Computed values

AlBN2 [Pmc21] by r²SCAN => lowest optical phonon at the zone centre (negative if imaginary) 264.4 cm⁻¹, mean linear thermal expansion coefficient at 300 K 3.394 10⁻⁶/K, mean Grüneisen parameter at 300 K 1.072, heat capacity at constant pressure at 300 K 50.52 J/(mol K), entropy at 298.15 K 29.468 J/(mol K)
silver bismuth selenide (Ag8BiSe6) [R-3] by r²SCAN => energy above hull 59 meV/atom, cohesive energy 2.81 eV/atom, states at Fermi level 0.67 per eV per atom, unenhanced Sommerfeld coefficient 23.7 mJ/(mol K²), density 7.35 g/cm³, formation energy with spin-orbit coupling -0.103 eV/atom